Task: estimate the CHGNet 0.3.0 (machine-learned potential) result for a FeNiB₂(010) slab (Amm2) (film thickness 7.3 Å).
Answer: specific surface energy 1.56 J/m²